DFT results

Crystal & Symmetry & Case & Method & Remark & Result & experiment \\
\hline
LaRuC2 & Cmcm & +3% shear strain between [001] and [100] & DFT-PBEsol & - & density of states within about 0.2 eV of the Fermi energy 0.557 states/eV per atom; total energy per atom referenced to zero strain 5.124 meV/atom; shearing stress (τ) 3.947 GPa & - \\
ordered Al0.5Ga0.5N & P3m1 & [0001] axis strained uniaxially by -1.2% & DFT-PBEsol & without LO-TO splitting & highest phonon wavenumber at q = 0 (without LO–TO splitting) 710 cm-1 & - \\
Al2Cu5Fe & P4/mmm & - & DFT-r2SCAN & - & net magnetic moment μ 0.32 μB/atom & - \\
CaNiCuGa2 & I-4m2 & - & DFT-r2SCAN & - & R(450 nm) 56 %; R(550 nm) 58 %; R(633 nm) 51 %; R(650 nm) 52 % & - \\
rutile TiO2 & P42/mnm & on the r2SCAN structure & r2SCANh & - & calculated lowest direct bandgap 3.07 eV & smallest direct gap 3.2 eV (rutile) \\
C4H9As7 & P21/m & - & HSE06+D3(BJ) & doubtful & calculated bandgap energy 0.38 eV & - \\
MoCr2Si6 & C222 & - & DFT-r2SCAN & - & elastic stiffness C11 434 GPa; elastic stiffness C12 75.5 GPa; elastic stiffness C13 115 GPa; elastic stiffness C22 444 GPa; elastic stiffness C23 119 GPa; elastic stiffness C33 450 GPa & - \\
Ag3PO4 & C2/c & - & DFT-r2SCAN & - & phonon cutoff frequency 1027 cm-1; highest LO phonon frequency at Γ 1027 cm-1; DOS-weighted average phonon frequency ωav 346 cm-1; Debye temperature θD from the average phonon frequency 664 K; width of the widest forbidden frequency range between phonon bands 329 cm-1; ZPVE 64.4 meV/atom & - \\
MgNiGa2 & Cmcm & - & DFT-r2SCAN & - & Drude plasma frequency in the a direction 6.5 eV; ωp (E ∥ b) 4.6 eV; ωp (E ∥ c) 6.7 eV & - \\
PtMgY2O6 & P2_1/c & - & DFT-r2SCAN & - & average volume of yttrium atoms by Bader partitioning 12.1 Å3; average volume of magnesium atoms by Bader partitioning 4.4 Å3; average volume of platinum atoms by Bader partitioning 12.1 Å3; average volume of oxygen atoms by Bader partitioning 12.4 Å3 & - \\
Sc3CNS & P-3m1 & - & DFT-r2SCAN & - & imaginary part of the dielectric constant due to interband transitions at 3 eV 4.8; imaginary part of the dielectric constant due to interband transitions at 5 eV 6.6 & - \\
Co3Lu & Pm-3m & - & DFT-r2SCAN & - & rigidity modulus 41 GPa; elastic modulus (E) 110 GPa & - \\
La3MgO & Pm-3m & at p = 1 GPa & DFT (LDA) & - & density of states within about 0.2 eV of the Fermi energy 0.791 states/eV per atom & - \\
TeS2 & R-3m & [11-20] axis strained uniaxially by +1.2% & r2SCAN+D3(BJ) & - & calculated bandgap energy 0.37 eV & - \\
hexagonal AuSn (0001) grown on fcc Ag (111) & - & - & r2SCAN+rVV10 & - & work of interfacial separation 1.43 J/m2; d_min (film–substrate) 2.63 Å; Φ(AuSn) − Φ(Ag) -0.35 eV & - \\
sulvanite-type Cu3TaS4 & P-43m & P on S's site, in the growth that favours it most & r2SCAN with HSE06 band edges & further charges may be stable & energy of defect formation with the Fermi level at the gap centre 0.92 eV & - \\
Pd4Pt2Cu3 & C2/m & - & DFT-r2SCAN & - & bulk modulus 192 GPa & - \\
HfInNaF6 & P312 & (10-10) plane strained biaxially by +3%, remaining dimensions unchanged & HSE06+BSE & - & binding energy of the lowest Q = 0 exciton 1.344 eV; spectral position of the lowest-energy bright exciton 4.406 eV; index of refraction n at a wavelength of 589 nm accounting for electron-hole attraction 1.722 & - \\
NdOs4Sb12 & Im-3 & - & DFT-r2SCAN & has imaginary modes; without LO-TO splitting & highest phonon wavenumber at q = 0 (without LO–TO splitting) 206 cm-1 & - \\
BaFeBP2O9 & P-1 & - & DFT-HSE06 & - & calculated bandgap energy 4.04 eV & - \\
TaS5 & P2_1/m & - & r2SCAN+rVV10 & - & R(450 nm) 27 %; R(550 nm) 33 %; R(633 nm) 32 %; R(650 nm) 31 % & - \\
ordered Rb0.5Na0.5ZnP & P-3m1 & self-localized hole & DFT-r2SCAN & no self-trapped carrier was found & polaron stabilization energy 0.00 eV & - \\
YNbO4 & C2/m & - & r2SCAN shifted to the HSE06 gap & - & long-wavelength limit of the optical refractive index n∞ 1.96; electronic contribution to the dielectric constant 3.84; refractive index n (λ = 589 nm) 2.00; Δn (long-wavelength limit) 0.070; birefringence at 589 nm 0.086; Abbe number 31 & - \\
C13H10INO4 & P-1 & - & r2SCAN+rVV10 & - & average volume of carbon atoms by Bader partitioning 8.9 Å3; average volume of hydrogen atoms by Bader partitioning 6.3 Å3; average volume of oxygen atoms by Bader partitioning 16.8 Å3; average volume of nitrogen atoms by Bader partitioning 15.2 Å3; average volume of iodine atoms by Bader partitioning 43.1 Å3 & - \\